First-principles data

monoclinic Hg$_2$LiBr$_5$ (Cm, no. 8) was studied in r²SCAN+rVV10, where its magnetic moment per formula unit equals 0.00 μB.
K2NaB3O6 (C2/c) was studied in r2SCAN, where its magnetic moment per formula unit equals 0.00 μB.
Within r2SCAN, orthorhombic Pt$_8$Si$_3$ (Cmmm, no. 65) is found to have a magnetic moment per formula unit of 0.00 μB.
AuCu3-type Pt$_3$Y was studied in r2SCAN, where its magnetic moment per formula unit equals 0.00 μB.